Simulation summary

- intermetallic Mn2PdPt5 in Pbam: r²SCAN ρλ along the worst axis 9.61 ×10⁻¹⁶ Ω m², spin polarisation of the current 19 %
- Ge13Si16P3 in P1: r²SCAN ρλ along the worst axis 86.8 ×10⁻¹⁶ Ω m²
- AuSc4C2Sb in P-6m2: r²SCAN ρλ along the worst axis 145 ×10⁻¹⁶ Ω m², spin polarisation of the current 1 %
- YCo2SiP in I4mm: r²SCAN ρλ along the worst axis 16.1 ×10⁻¹⁶ Ω m², spin polarisation of the current 18 %
- intermetallic La3Pt2Sn4 in C2/m: r²SCAN ρλ along the worst axis 38.7 ×10⁻¹⁶ Ω m²
- intermetallic La2Rh4Zn3 in Cmce: r²SCAN ρλ along the worst axis 35.4 ×10⁻¹⁶ Ω m²
- Sn2Sc6CN in P4/mmm: r²SCAN ρλ along the worst axis 20.3 ×10⁻¹⁶ Ω m²
- CaIr6In6 in Immm: r²SCAN ρλ along the worst axis 25.9 ×10⁻¹⁶ Ω m²
- YAu2Al in P63/mmc: r²SCAN ρλ along the worst axis 20.4 ×10⁻¹⁶ Ω m²
- U3Co2Si7 (uranium cobalt silicide) in Cmmm: r²SCAN ρλ along the worst axis 66.0 ×10⁻¹⁶ Ω m²
- intermetallic CuIn3 in P21/m: r²SCAN ρλ along the worst axis 11.9 ×10⁻¹⁶ Ω m²
- Ba6AgP2 (barium silver phosphide) in P-31m: r²SCAN+rVV10 ρλ along the worst axis 78.7 ×10⁻¹⁶ Ω m², spin polarisation of the current -53 %